First-principles data

Task: estimate the r²SCAN result for rhombohedral Sr$_{2}$Pd$_{6}$Si (R$\bar{3}$m).
Answer: principal EFG component V$_{zz}$ at the Sr site 0.24 ×10²¹ V/m², asymmetry parameter of the electric field gradient at Sr 0.00, unsigned quadrupole coupling constant (QCC) of Sr 1.79 MHz, max. NQR freq. (Sr) 0.298 MHz, principal EFG component V$_{zz}$ at the Pd site -8.46 ×10²¹ V/m² and asymmetry parameter of the electric field gradient at Pd 0.04

Task: estimate the r²SCAN result for hexagonal CaCuSb (P6$_{3}$/mmc).
Answer: unsigned quadrupole coupling constant (QCC) of Cu 38.5 MHz, max. NQR freq. (Cu) 19.3 MHz, principal EFG component V$_{zz}$ at the Sb site -4.96 ×10²¹ V/m², asymmetry parameter of the electric field gradient at Sb 0.00, unsigned quadrupole coupling constant (QCC) of Sb 65.1 MHz and max. NQR freq. (Sb) 19.5 MHz

Q: What does r2SCAN with HSE06 band edges give for N on Zn's site in Ba2ZnN2 (I4/mmm) (remark: further charges may be stable)?
A: The E(3+/+) - E$_{VBM}$ is 0.72 eV and the E$_{CBM}$ - E(3+/+) is 0.56 eV.

Q: What does r2SCAN+rVV10 give for C17H12Cl2N2O2Pb (P-1)?
A: The 6p orbital population per Pb atom (occupied states) is 1.0, the centre of gravity of the occupied Pb 6p states with respect to the top of the valence band is -2.60 eV, the 2p orbital population per C atom (occupied states) is 2.8, the centre of gravity of the occupied C 2p states with respect to the top of the valence band is -5.07 eV, the 2p orbital population per O atom (occupied states) is 4.7 and the centre of gravity of the occupied O 2p states with respect to the top of the valence band is -3.00 eV.

Task: estimate the r²SCAN result for Co8Pt3 (C2/m).
Answer: site magnetic moment (max.) 2.09 Bohr magnetons, volume magnetization μ$_{0M}$ 1.42 T, magnitude of the spin polarization at the Fermi level 71 % and energetic preference for ferromagnetism over the lowest-lying alternative ordering 63 meV per magnetic atom

Q: What does LDA give for monoclinic Mn$_{2}$Pd$_{3}$Au$_{6}$ (C2/m)?
A: The magnetic moment per atom is 0.76 Bohr magnetons per atom.

Task: estimate the HSE06 result for hexagonal CdTe.
Answer: ε$_{inf}$ 6.88, index of refraction 2.62, double refraction 0.021, reflectance R (hν < E$_{g}$) 0.201 and electronic polarizability 11.0 Å³ per formula unit
Experiment gives CdTe (F-43m) a refractive index of 2.6 (approximate). Experiment gives CdTe (zincblende, F-43m) an electronic permittivity of 7.18.

Task: estimate the rigid-ion Morse (force field) result for BaSiO3 (R-3m).
Answer: C44 49.83 GPa, ν (Hill average) 0.300, speed of sound (longitudinal, polycrystalline) 6.277 km/s, polycrystalline shear wave velocity 3.352 km/s and Debye characteristic temperature from elastic data 482.7 K

Q: What does r2SCAN+rVV10 give for melt-quenched amorphous (Ta$_{2}$O$_{5}$)$_{0.379}$(TiO$_{2}$)$_{0.441}$(SiO$_{2}$)$_{0.179}$ (remark: a learned potential made the glass)?
A: The mass density (ρ) is 5.823 g/cm³, the Young's modulus is 88.110 GPa, the average cation coordination number is 5.280, the mean bond length is 1.906 Å and the formation energy per atom (E$_{form}$) is -3.076 eV/atom.

Task: estimate the r²SCAN result for Co3CuN (Pm-3m).
Answer: shortest Co–N distance 1.86 Å and shortest Co–Cu distance 2.63 Å

Task: estimate the r2SCAN+rVV10 shifted to the HSE06 gap result for CaSn3Br8 (R-3m).
Answer: n$_{⊥c}$ (λ = 589 nm) 2.34 and refractive index for 589 nm light polarised parallel to the c-axis 2.24

Q: What does r²SCAN give for monoclinic LaYMo$_{2}$Si$_{2}$C (Cm)?
A: The imaginary part of the interband dielectric function at 0.5 eV is 42, the imaginary part of the interband dielectric function at 0.75 eV is 33, the imaginary part of the interband dielectric function at 1 eV is 30, the imaginary part of the interband dielectric function at 1.25 eV is 25, the imaginary part of the interband dielectric function at 1.5 eV is 23 and the imaginary part of the interband dielectric function at 2 eV is 20.

Q: What does r2SCAN+rVV10 give for the (11-20) surface of TeO3 (R-3c)?
A: The surface ionization energy (IE) calculated with a semilocal XC functional is 10.35 eV and the surface EA (semi-local DFT) is 8.28 eV.

Task: estimate the r²SCAN result for the (0001) trigonal BaTb$_{2}$Ir$_{6}$ surface (P$\bar{3}$m1).
Answer: surface energy per unit area 0.71 J/m^2

Task: estimate the r²SCAN result for rhombohedral Mg$_{2}$GaCr$_{3}$S$_{8}$ (R$\bar{3}$m).
Answer: AFM ordering temperature (T$_{N}$) 116 K, T$_{MFA}$ 185 K, Weiss temperature 111 K, energy span of the magnon dispersion 51 meV, maximum magnon velocity 5.7 km/s and lowest magnon velocity 4.2 km/s

Q: What does r²SCAN give for monoclinic BaAgPuO$_{5}$ (C2/c)?
A: The separation of the two highest valence bands in the VBM spin channel is 0.14 eV.

Q: What does r²SCAN give for triclinic Ga$_{7}$Al$_{3}$ (P$\bar{1}$)?
A: The real relative permittivity (n² − k²) at 633 nm is -52 and the imaginary part of the dielectric function at 633 nm is 34.

Q: What does r²SCAN give for trigonal CaAgGaF$_{6}$ (P$\bar{3}$1c)?
A: The calculated energy gap is 3.05 eV.

Task: estimate the r2SCAN+rVV10 with HSE06 band edges result for a F$\bar{4}$3m GaSb(110)/Fd$\bar{3}$m La$_{2}$Hf$_{2}$O$_{7}$(110) heterostructure.
Answer: valence-band offset (GaSb minus La$_{2}$Hf$_{2}$O$_{7}$) 3.42 eV and conduction-band offset (GaSb minus La$_{2}$Hf$_{2}$O$_{7}$) -1.87 eV

Q: What does r²SCAN give for monoclinic ScNb$_{3}$Mn$_{8}$ (Cm)?
A: The mean atomic volume is 15.1 A^3/atom.

Q: What does r2SCAN+rVV10 give for CsTbTe2 (P63/mmc)?
A: The ΔH$_{f}$ is -1.67 eV/atom.

Task: estimate the r²SCAN result for tetragonal YRuRhGa$_{2}$ (I$\bar{4}$m2).
Answer: incompressibility 128 GPa

Q: What does mBEEF give for tetragonal Ni$_{7}$GaAs$_{2}$ (I4/mmm) (+2% biaxial (001) strain at constant perpendicular cell length)?
A: The density of states within about 0.2 eV of the Fermi energy is 0.461 states/eV per atom.

Task: estimate the rVV10 result for a two-dimensional crystal of monoclinic ZrVTe$_{4}$ (P2/m) (1L).
Answer: cleaving energy 0.48 J/m^2

Q: What does r²SCAN give for monoclinic Na$_{2}$Rh$_{3}$O$_{6}$ (C2/m)?
A: The Rh 4d contribution to N(E$_{F}$) in states per eV per Rh atom is 0.73 and the O 2p contribution to N(E$_{F}$) in states per eV per O atom is 0.20.

Task: estimate the r2SCAN with HSE06's shift result for melt-quenched amorphous Ge$_{29}$As$_{14}$Sb$_{6}$Te$_{51}$ (at.%) (remark: a learned potential made the glass; this method failed a lab check: Tauc gap, between like materials).
Answer: calculated E$_{g}$ (Tauc) 0.559 eV

Task: estimate the PBEsol result for neutral molybdenum on the indium site (MoIn) in orthorhombic In$_{2}$SnMoO$_{8}$ (Cmmm) (calculated in a cell of 24 atoms).
Answer: M$_{tot}$ per cell 1 Bohr magnetons and highest spin moment of any atom 0.792 Bohr magnetons

Q: What does r2SCAN shifted to the HSE06 gap give for K4ZnSi2O7 (P-1)?
A: The refractive index (589 nm, 22° from c) is 1.56, the principal refractive index at 589 nm (13° from a) is 1.57 and the refractive index at 589 nm for light polarized at 43° to b is 1.60.

Q: What does r²SCAN give for monoclinic Ag$_{4}$Zn (C2/m)?
A: The ΔH$_{f}$ is -0.01 eV/atom.

Task: estimate the r²SCAN result for orthorhombic Ca$_{2}$Ir$_{2}$In (Immm).
Answer: shear modulus G 39.8 GPa, Young's modulus 104 GPa, Poisson's ratio (μ) 0.31, calculated density 8.75 g/cm³, bulk modulus 85.7 GPa and universal anisotropy index A^U 0.69

Task: estimate the r²SCAN result for tetragonal Fe$_{3}$Ni$_{4}$ (I4/mmm).
Answer: real relative permittivity (n² − k²) at 633 nm -7.3 and imaginary part of the dielectric function at 633 nm 26

Task: estimate the r2SCAN+rVV10 result for rhombohedral MgMoO$_{4}$ (R$\bar{3}$).
Answer: magnetic moment per atom 0.00 Bohr magnetons per atom